{"formula": "Hf5Ge3", "sg": "P63/mcm", "xc": "r2SCAN meta-GGA", "conventional cell volume [Å³]": 302.4, "number of formula units Z": 2}
{"formula": "Cd4AsPCl2", "sg": "P1", "xc": "rev-vdW-DF2", "unit-cell volume (Z = 2) [Å³]": 464.7, "volume per atom [Å³]": 29.04}
{"formula": "TiTaZn4", "sg": "Pmmm", "xc": "r2SCAN meta-GGA", "cell volume [Å³]": 89.82, "number of formula units Z": 1}
{"formula": "rutile titanium(IV) oxide", "xc": "r2SCAN meta-GGA", "cell volume V (Z = 2) [Å³]": 62.70}
{"formula": "TlBaBr3", "sg": "R-3", "xc": "r2SCAN+rVV10", "unit cell volume (hexagonal axes) [Å³]": 1212, "number of atoms in the cell": 30}
{"formula": "BiOsWO7", "sg": "P2_1", "xc": "HSE06 hybrid DFT", "volume of the unit cell (20 atoms) [Å³]": 281.2, "volume per atom [Å³]": 14.06}
{"formula": "La2CO2", "sg": "C2/m", "xc": "r2SCAN+rVV10", "volume of the unit cell (20 atoms) [Å³]": 331.8}
{"formula": "K2HfTeO6", "sg": "Fm-3m", "xc": "r2SCAN meta-GGA", "volume of the unit cell (40 atoms) [Å³]": 513.5}
{"formula": "Ba2InGa4Ge3", "sg": "P-4m2", "xc": "r2SCAN meta-GGA", "volume of the unit cell [Å³]": 238.8, "number of formula units Z": 1, "volume per atom [Å³]": 23.88}
{"formula": "ordered Sr5Ge1.5Si1.5", "sg": "F222", "xc": "DFT (PBEsol)", "unit-cell volume [Å³]": 2008, "number of atoms in the cell": 64}
{"formula": "Ba2Lu2O5", "sg": "P4/mmm", "xc": "DFT (PBEsol)", "unit cell volume [Å³]": 151.3, "number of formula units Z": 1}
{"formula": "ordered In0.5Al0.5F3", "sg": "R-3", "xc": "r2SCAN meta-GGA", "conventional cell volume (hexagonal axes, 24 atoms) [Å³]": 299.3, "volume per atom [Å³]": 12.47}
{"formula": "Li2PdAg3", "sg": "P-3m1", "xc": "r2SCAN meta-GGA", "volume of the conventional unit cell [Å³]": 94.38, "number of formula units Z": 1}
{"formula": "ordered Sn0.5Ge0.5O2", "sg": "I4_1/a", "xc": "rigid-ion Morse (force field)", "unit cell volume (24 atoms) [Å³]": 261.2}
{"formula": "LaAgO3", "sg": "Pm-3m", "xc": "DFT (PBE)", "conventional cell volume (5 atoms) [Å³]": 68.90}
{"formula": "Ga2Al3Sb5", "sg": "I-4m2", "xc": "HISS", "volume of the conventional unit cell [Å³]": 574.9, "number of formula units Z": 2}